{"formula": "bismuthinite (bismuth trisulfide)", "sg": "Pnma", "observed": "Bi2S3 (Pnma): smallest direct gap 1.7 eV (electrodeposited film)", "xc": "r2SCAN+D4", "computed minimum direct band gap [eV]": 1.678}